DFT results

Ta₃B₄ (space group Immm) by r2SCAN -> conventional cell volume 144.2 Å³, number of formula units Z 2
TiNbCN (space group P4/mmm) by MACE-MPA-0 (machine-learned potential) -> volume of the conventional unit cell (4 atoms) 41.86 Å³, volume per atom 10.47 Å³
fct iron platinum by OFR2 -> unit cell volume (2 atoms) 27.08 Å³
Ta₃Cr₂Mo₄ (space group P3̄m1) by PBEsol -> conventional cell volume 136.4 Å³, number of formula units Z 1
Ti₂Ge (space group P6̄2m) by r2SCAN+rVV10 -> conventional cell volume 145.1 Å³, number of atoms in the cell 9, volume per atom 16.12 Å³
1T-niobium diselenide by r2SCAN+rVV10 -> unit cell volume (Z = 1) 66.06 Å³
Cs₂K₂PdPtC₄ (space group P4₁2₁2) by r2SCAN -> unit cell volume 1059 Å³, number of formula units Z 4
cubic perovskite SrTaO₃ by PET-OMat-S (machine-learned potential) -> volume of the unit cell 67.24 Å³, number of formula units Z 1
CuAuO₂ (space group R3̄m) by RPBE -> unit cell volume (hexagonal axes) 183.9 Å³, number of formula units Z 3, volume per atom 15.33 Å³
Y2Pd6Sb3 (space group P-62m) by r2SCAN -> cell volume V (11 atoms) 226.2 Å³
Ca2Sc3GaB4O14 (space group R3) by SevenNet-0 (machine-learned potential) -> unit cell volume (hexagonal axes) 1106 Å³, number of atoms in the cell 72
strontium orthogermanate (space group Fddd) by PBEsol -> conventional cell volume (Z = 8) 890.7 Å³, volume per atom 15.91 Å³
GaAlBi₂ (space group Pmm2) by PET-OMat-S (machine-learned potential) -> cell volume 405.1 Å³, number of formula units Z 3
TiPd₄Zn₂In (space group P4/mmm) by r2SCAN -> cell volume (8 atoms) 121.8 Å³
Cu₃O₂(BO₃) (space group P2₁/c) by r2SCAN -> unit cell volume (Z = 4) 342.4 Å³
BaMgN₁₂ (space group F222) by HISS -> unit cell volume 787.0 Å³, number of atoms in the cell 56
UO3 (space group Pm-3m) by r2SCAN -> cell volume (Z = 1) 70.96 Å³
Ta₂Mo₂O₁₁ (space group R3̄m) by MACE-MPA-0+D3(BJ) (machine-learned potential) -> unit-cell volume (hexagonal axes, Z = 3) 755.1 Å³
Ca₃CoNi₇Cu (space group Cm) by r2SCAN -> unit cell volume 348.2 Å³, number of formula units Z 2
Hf₂GaGe (space group P2₁/m) by r2SCAN -> unit cell volume (8 atoms) 145.1 Å³
PbHg₂ZnTe₄ (space group Pmm2) by MACE-MPA-0 (machine-learned potential) -> unit cell volume 304.0 Å³, number of formula units Z 1
Sr₃Mg₃Sn₈ (space group Immm) by r2SCAN -> unit cell volume (Z = 2) 817.6 Å³
MoPt2-type CrNi₂ by HSE06 -> unit-cell volume (6 atoms) 62.77 Å³
Cs₂SiS₄ (space group C2/m) by PBEsol -> cell volume V (28 atoms) 862.1 Å³
Mg₂SiS₄ (space group I4̄2m) by r2SCAN -> unit cell volume 328.6 Å³, number of atoms in the cell 14
K₂TaNbO₆ (space group Pm) by MACE-MPA-0 (machine-learned potential) -> cell volume (10 atoms) 134.1 Å³
Na3Ag2F4Br (space group Cm) by r2SCAN -> unit cell volume (Z = 2) 320.2 Å³
CsPdBr₃ (space group C2/m) by HSE06 -> cell volume V (20 atoms) 796.8 Å³
ZnPd₂In (space group Fm3̄m) by HSE06 -> unit cell volume 254.4 Å³, number of formula units Z 4
magnesium titanate (space group C2/m) by MACE-MPA-0+D3(BJ) (machine-learned potential) -> unit-cell volume (20 atoms) 211.7 Å³
Ga₂Al₂P₃As (space group Pm) by PET-OMat-S+D3(BJ) (machine-learned potential) -> volume of the unit cell 333.3 Å³, number of atoms in the cell 16, volume per atom 20.83 Å³
K2Pd (space group P6/mmm) by HSE06 -> unit-cell volume 93.98 Å³, number of formula units Z 1, volume per atom 31.33 Å³